1. ordered Sc0.25In0.5Ga0.25N (R-3m, No. 166): PBEsol bulk elastic modulus 197 GPa